PBEsol+D3(BJ) predicts that ordered Mg0.5Cd0.5O in R3m has an energy relative to the R-3m structure of 138.3 meV/atom.